Within r2SCAN+rVV10, a-LaLuAlHfOx (La:Lu:Al:Hf = 32:30:20:18) (remark: a learned potential made the glass) is found to have a harmonic heat capacity (100 K) of 0.144 J/(g K), a harmonic heat capacity (150 K) of 0.208 J/(g K), a harmonic heat capacity (200 K) of 0.256 J/(g K), a harmonic heat capacity (250 K) of 0.291 J/(g K), a harmonic heat capacity (300 K) of 0.316 J/(g K) and a harmonic heat capacity (400 K) of 0.348 J/(g K).
CaPd2Ga3 (P6/mmm) was studied in PET-OMAD-S (machine-learned potential), where its shear modulus (Hill average) equals 46.71 GPa, its Young's modulus (Hill average) equals 120.4 GPa, its elastic constant C11 equals 139.4 GPa, its elastic constant C12 equals 56.71 GPa, its elastic constant C13 equals 66.60 GPa and its elastic constant C33 equals 215.8 GPa.
Rb2TaPo3O12 (R-3m) was studied in r2SCAN, where its width of hyperbolic range equals 0.00 eV and its mean interband ε2 from 800 to 2500 nm equals 2.4.
Within r2SCAN+U, Bi2MgMnO6 (R3) is found to have an electron mass (in the ab plane) of 0.96 m_e and an electron mass (along c) of 1.0 m_e.
The (10-2) facet of C16H10AgClN2O4 (Pc) (outermost layer 2 O, subsurface AgHCl, from the bulk band edges) was studied in HSE06, where its surface electron affinity equals 4.62 eV.
Within r2SCAN, SrAu6Ga2 (C2/m) is found to have a mean Bader basin volume (Sr) of 18.3 Å³, a mean Bader basin volume (Au) of 23.1 Å³ and a mean Bader basin volume (Ga) of 14.7 Å³.
MgHf2N3 (P-3m1) was studied in r2SCAN, where its shear modulus equals 158 GPa and its Young's modulus equals 382 GPa.
Within r2SCAN, LaAgSn (P-6m2) is found to have a formation energy of -0.65 eV per atom.